Computed values

monoclinic V(BF₄)F (space group No. 15) | r²SCAN+U and HSE06 (remark: has imaginary modes) | maximum polar LO phonon wavenumber 1153 cm-1
AgO (space group P21/c) | r²SCAN | maximum polar LO phonon wavenumber 570 cm-1
monoclinic Ba₃MgMo₂O₉ (space group No. 5) | r²SCAN+U and HSE06 | maximum polar LO phonon wavenumber 777 cm-1
monoclinic CoGa₂F₉ (space group No. 12) | r²SCAN+U and HSE06 | maximum polar LO phonon wavenumber 707 cm-1
rhombohedral ZnCN₂ (space group No. 166) | r²SCAN | maximum polar LO phonon wavenumber 2247 cm-1
monoclinic ZnFeSnF₆ (space group No. 5) | r²SCAN+U and HSE06 | maximum polar LO phonon wavenumber 499 cm-1
tetragonal Sr₅Cu₂O₈ (space group No. 139) | r²SCAN | maximum polar LO phonon wavenumber 605 cm-1
orthorhombic Ga₂Te₃ (space group No. 44) | r²SCAN and r²SCAN+rVV10 | maximum polar LO phonon wavenumber 241 cm-1
YBiMg2O6 (space group R3) | r²SCAN | maximum polar LO phonon wavenumber 652 cm-1
Ca2Ti2O5Se2 (space group C2/m) | r²SCAN | maximum polar LO phonon wavenumber 1042 cm-1
orthorhombic La₂BiCuS₅ (space group No. 62) | r²SCAN | maximum polar LO phonon wavenumber 318 cm-1
NaIO2F2 (space group Cmcm) | r²SCAN | maximum polar LO phonon wavenumber 884 cm-1
monoclinic SrSn(PO₄)₂ (space group No. 15) | r²SCAN | maximum polar LO phonon wavenumber 1213 cm-1
Ag2GeTeO6 (space group R3) | r²SCAN | maximum polar LO phonon wavenumber 699 cm-1
orthorhombic CaSeO₄ (space group No. 64) | r²SCAN | maximum polar LO phonon wavenumber 956 cm-1
orthorhombic RbBF₄ (space group No. 62) | r²SCAN | maximum polar LO phonon wavenumber 1170 cm-1